First-principles data

formula	space group	case	method	remark	result	expt.
Mo2Ir3B5	Imm2	neutral B vacancy (site 3 of 3), 50-atom cell	r²SCAN	-	electronic DOS in a window of about ±0.4 eV centered on the Fermi energy 0.343 states/eV per atom	-
K4GeSe4	P-43n, no. 218	native selenium interstitial	HSE06	-	(2+/1+) thermodynamic transition level above the valence band edge 0.53 eV; (2+/1+) thermodynamic transition level below the conduction band edge 2.70 eV; (1+/0) thermodynamic transition level above the valence band edge 0.67 eV; (1+/0) thermodynamic transition level below the conduction band edge 2.57 eV; (0/2-) thermodynamic transition level above the valence band edge 3.10 eV; (0/2-) thermodynamic transition level below the conduction band edge 0.13 eV	-
C4H8N2O2	Pbca	-	r²SCAN+rVV10	-	electron effective mass 14.00 m0	-
ScPt2In	Fm-3m, no. 225	-	SCAN	doubtful: it includes the strain energy of another functional's geometry	formation energy per atom -1.1 eV/atom	-
Y3Pt4Ga2	C2/m, no. 12	-	r²SCAN	-	K_0 120 GPa	-
Zr2TiNiPd3As4	Pm, no. 6	-	r²SCAN	-	mean atoms-in-molecules (AIM) charge on Zr 1.69 e; mean atoms-in-molecules (AIM) charge on Ti 1.44 e; mean atoms-in-molecules (AIM) charge on Ni -0.14 e; mean atoms-in-molecules (AIM) charge on Pd -0.45 e; mean atoms-in-molecules (AIM) charge on As -0.83 e	-
C17H16O2	P-1, no. 2	-	r²SCAN+rVV10	-	formation energy per atom -0.1 eV/atom	-
La2NiAu	Pmn2_1, no. 31	-	r²SCAN	-	absorptive part of the interband relative permittivity at 0.5 eV 62; absorptive part of the interband relative permittivity at 0.75 eV 48; absorptive part of the interband relative permittivity at 1 eV 40; absorptive part of the interband relative permittivity at 1.25 eV 31; absorptive part of the interband relative permittivity at 1.5 eV 24; absorptive part of the interband relative permittivity at 2 eV 18	-
PCl5	P4/n	-	r²SCAN+rVV10	-	electron effective mass 2.10 m0	-
PbYbF7	P21	-	r²SCAN	-	number of electrons in occupied 4f states per Yb atom 13; band center ε_4f − E_VBM of occupied Yb states -1.07 eV; number of electrons in occupied 2p states per F atom 5.5; band center ε_2p − E_VBM of occupied F states -2.77 eV	-
C4H9Cl2F3O3PSeSb	P21/c	-	HSE06+D3(BJ)	-	electron effective mass 2.33 m0	-
TaW2Ag	Fm-3m	-	HSE06	doubtful: it includes the strain energy of another functional's geometry	formation energy per atom 0.8 eV/atom	-
FeB-type MnB	Pnma, no. 62	-	PBEsol	-	formation energy per atom -0.1 eV/atom	formation enthalpy -0.39 eV/atom (298 K)
C6H4Ag2N8	Pna2_1, no. 33	silicon incorporated on the nitrogen sublattice, 4a position, fractional coordinates 0.15, 0.28, 0.47, equilibrated with the crystal's decomposition phases	r²SCAN+rVV10 with HSE06 band edges	-	energy of formation for net charge +1 with the electron chemical potential at the VBM 2.64 eV; energy of formation for net charge 0 with the electron chemical potential at the VBM 3.58 eV; energy of formation for net charge -1 with the electron chemical potential at the VBM 5.69 eV	-
SrCa4S5	C2/m	-	r²SCAN	doubtful	electron effective mass 0.42 m0	-
Ca2NH	Fd-3m, no. 227	CB electrons	HSE06 + SOC	-	(PF/τ)_max (300 K) 4.9 ×10¹⁰ W/(m K² s); (PF/τ)_max (600 K) 16 ×10¹⁰ W/(m K² s); (PF/τ)_max (900 K) 27 ×10¹⁰ W/(m K² s)	-
YGaSi	Imma	-	r²SCAN	-	nearest-neighbour Si–Si distance 2.35 Å; shortest Ga–Si bond length 2.37 Å; shortest Y–Si bond length 3.06 Å	-
AlH5	P2/m, no. 10	-	r²SCAN+rVV10	-	mean atoms-in-molecules (AIM) charge on Al 2.39 e; mean atoms-in-molecules (AIM) charge on H -0.48 e	-
Li3AgAt4	I-42m, no. 121	-	r²SCAN shifted to the HSE06 gap + SOC	-	refractive index in the long-wavelength limit 2.06; high-frequency dielectric constant 4.23; real refractive index (589 nm) 2.19; zero-frequency electronic birefringence Δn(0) 0.004; birefringence at 589 nm 0.007; lowest photon energy with direct absorption coefficient α_dir ≥ 1 μm⁻¹ 2.52 eV	-
Ni2Ag3	R-3m	-	EAM (force field)	-	elastic stiffness c44 34.02 GPa; ν (Hill average) 0.356; longitudinal acoustic velocity (polycrystalline average) 4.201 km s⁻¹; transverse sound velocity v_t of the polycrystalline aggregate 1.986 km s⁻¹; θ_D from elastic constants 269.2 K	-
ZrAl3-type Pd3In	I4/mmm	-1% biaxial strain in the (110) plane	PBEsol	-	computed electronic band gap 0.0 eV	-
CrSnAsO6	P4_2nm, no. 102	300 K	r²SCAN+U	-	κ_L 27 W/m·K; isotopically pure lattice thermal conductivity 28 W/m·K; κ_ph with boundary scattering for 100 nm grains 13 W/m·K; thermal diffusivity of the lattice 9.8 mm²/s; C_V per unit volume 2.81 MJ/(m³ K); heat-capacity-weighted mean anharmonic linewidth relative to frequency (%) 0.74	-
Ca5(BO3)3F	Cm, no. 8	native fluorine interstitial	r²SCAN with HSE06 band edges	further charges may be stable	(0/1-) thermodynamic transition level above the valence band edge 1.61 eV; (0/1-) thermodynamic transition level below the conduction band edge 4.44 eV	-
Ag9Zn2Al	P4/mmm	-	r²SCAN	-	shear modulus 29.8 GPa; Young's modulus E 81.9 GPa; negative ratio of transverse to axial strain 0.37; crystallographic density D_x 9.44 g/cc; bulk modulus −V(∂P/∂V) 107 GPa; universal elastic anisotropy (A_U) 2.5	-
Ti6PtGa5	Immm, no. 71	-	r²SCAN	-	number of electrons in occupied 4p states per Ga atom 2.5; barycentre of the filled part of the Ga 4p band referenced to the Fermi energy -3.21 eV	-
Hg2(AsO4)F	C2/c, no. 15	sulfur incorporated on the fluorine sublattice	r²SCAN with HSE06 band edges	further charges may be stable	number of unpaired electrons per defect of charge +2 1; number of unpaired electrons per defect of charge +1 0.00; number of unpaired electrons per defect of charge -1 0.00	-
Y4N2Te3	Pnna, no. 52	-	r²SCAN+rVV10	-	electron effective mass 1.30 m0	-
Bi2TiO5	Cmc2_1, no. 36	-	r²SCAN	-	energy of the next band above the CBM at the same k-point, relative to the CBM 0.64 eV; smallest energy separation to the next band among states near the valence band maximum 0.13 eV; lowest hole effective mass in any crystal direction 1.15 m0; hole effective mass in the heaviest direction 8.24 m0; magnitude of the exchange splitting of the valence band edge 0.00 eV; splitting between the top two valence bands at the VBM 0.29 eV	-
V12Ga3Sn	Pmmm	-	r²SCAN	-	mean atoms-in-molecules (AIM) charge on V 0.40 e; mean atoms-in-molecules (AIM) charge on Ga -1.16 e; mean atoms-in-molecules (AIM) charge on Sn -1.28 e	-
Cu2CdSiS4	Pmn21	at 7.5 GPa	r²SCAN	-	first-shell Cd bond distance (max.) 2.494 Å; relative change in volume ΔV/V_0 -7.472 %	-
Ta4AlC3	P63/mmc	(0001) surface, ending in Ta over C and, on the other side, ending in Al over Ta	r²SCAN	-	averaged surface energy E_surf 2.38 J/m2; mean tensile surface stress τ (in-plane average) 2.5 N/m	-
ScNbAl4	F-43m, no. 216	-	r²SCAN	-	nearest-neighbour Al–Al distance 2.60 Å; shortest Nb–Al bond length 3.06 Å; shortest Sc–Al bond length 3.06 Å	-